r2SCAN run on La2YNi (Cmcm) finished: number of electrons in occupied 5d states per La atom = 2.5, EF-referenced center of mass of the occupied La 5d partial DOS = -1.44 eV, number of electrons in occupied 4f states per La atom = 0.2, EF-referenced center of mass of the occupied La 4f partial DOS = -1.22 eV, number of electrons in occupied 4d states per Y atom = 1.8, EF-referenced center of mass of the occupied Y 4d partial DOS = -1.06 eV
r2SCAN run on Ba2GeO4 (I4/mmm, no. 139), using the Ba2SnO4 cell parameters finished: lowest Γ-point phonon frequency excluding acoustic modes (imaginary reported as negative) = -215.7 1/cm, orientationally averaged electronic relative permittivity εr,∞ = 4.095, zero-frequency electronic refractive index (directional average) = 2.024, birefringence Δn (ne − no) = -0.082; vs experiment: unstrained Ba2GeO4 (orthorhombic, Pnma): refractive index = 1.87 (at 589 nm, greatest principal value)
r2SCAN run on orthorhombic Fe3B (Pnma), (001) surface finished: work function φ = 4.4 eV
r2SCAN run on ZnPd6Ba2P (R-3m, no. 166) finished: principal EFG component Vzz at the Ba site = -3.60 ×10²¹ V/m², Ba-site field-gradient asymmetry parameter = 0.00, Ba quadrupolar coupling constant CQ (absolute value) = 20.6 MHz, highest-frequency Ba NQR line = 10.3 MHz, principal EFG component Vzz at the Zn site = -12.7 ×10²¹ V/m², Zn-site field-gradient asymmetry parameter = 0.00